Calculated properties

Task: estimate the r²SCAN result for TlBa2PuO6 in C2/m.
Answer: energy above hull (E_hull) 34 meV atom⁻¹, atomization energy per atom 5.19 eV per atom, theoretical density 7.53 g/cm3 and formation energy per atom including spin-orbit coupling -2.597 eV per atom